Calculated properties

[r2SCAN+rVV10] Li3AlB6C6 in P-31m: cell volume = 129.3 Å³, number of formula units Z = 1
[HSE] monoclinic ZnCd2S2Te in Cm: cell volume = 316.1 Å³, number of formula units Z = 2
[r²SCAN] rhombohedral V3Cr3RhGa in R3 (remark: doubtful: a missing or small moment may come from starting with too little spin, or none): cell volume (hexagonal axes) = 304.0 Å³, number of atoms in the cell = 24
[MACE-MPA-0 (machine-learned potential)] cubic perovskite barium zirconate: cell volume (5 atoms) = 77.11 Å³
[r²SCAN] tetragonal Sc3GaAl2 in P4/mmm: cell volume (Z = 1) = 113.8 Å³
[GGA-PBEsol] orthorhombic LaRhZn2Al2 in Cmmm: cell volume = 213.0 Å³, number of atoms in the cell = 12
[r²SCAN] monoclinic Rb2HgZn2GeTe6 in C2/c: cell volume (Z = 8) = 3478 Å³
[r2SCAN+U] orthorhombic Li3CrO4 (lithium chromate(V)) in Pmn21: cell volume = 166.1 Å³, number of atoms in the cell = 16